Computed values

With r²SCAN, we obtain for PtTi3N2 (P63/mmc) a conventional cell volume of 139.7 Å³ and a number of formula units Z of 2.
With HSE06, we obtain for Ag2I4BrCl (Pm) a conventional cell volume (8 atoms) of 304.0 Å³.
Calculations on Ni3Mn3La (P63/mmc) with r²SCAN yield a conventional cell volume of 434.3 Å³, a number of formula units Z of 4 and a volume per atom of 15.51 Å³.
Calculations on Ru3Nb (P63/mmc) with optB88-vdW yield a conventional cell volume (Z = 2) of 118.6 Å³.
Calculations on In2GaAs3 (P3m1) with PBEsol yield a conventional cell volume of 158.4 Å³, a number of atoms in the cell of 6 and a volume per atom of 26.40 Å³.
With r²SCAN, we obtain for GaIn2Ag3O6 (C2/m) a conventional cell volume (24 atoms) of 330.2 Å³ and a volume per atom of 13.76 Å³.
With r²SCAN+rVV10, we obtain for TcDyB2 (Pnma) a conventional cell volume (Z = 4) of 200.2 Å³.
Calculations on LuAgTe2 (P3m1) with r²SCAN yield a conventional cell volume (Z = 1) of 123.7 Å³.
With r²SCAN+rVV10, we obtain for Mg2GePCl5 (P3m1) a conventional cell volume of 205.5 Å³, a number of formula units Z of 1 and a volume per atom of 22.83 Å³.
Calculations on B2 PdAl (Pm-3m) with r²SCAN yield a conventional cell volume of 28.42 Å³ and a number of formula units Z of 1.
Calculations on hexagonal Na3Sb with HSE06+D3 yield a conventional cell volume of 212.5 Å³ and a number of atoms in the cell of 8.
Calculations on Ga4Ca3Sr3As8 (C2) with vdW-DF3-opt2 yield a conventional cell volume of 917.6 Å³, a number of formula units Z of 2 and a volume per atom of 25.49 Å³.
Calculations on InZrHf (P4/nmm) with r²SCAN yield a conventional cell volume of 138.8 Å³ and a number of formula units Z of 2.
With r²SCAN+U, we obtain for ludwigite-type Ni2AlO5B a conventional cell volume of 320.8 Å³ and a number of formula units Z of 4.
With r²SCAN, we obtain for Fe2Si (P-3m1) a conventional cell volume (Z = 2) of 63.36 Å³.
Calculations on NiMnPdCo (C2/m) with PBEsol yield a conventional cell volume of 185.9 Å³ and a number of formula units Z of 4.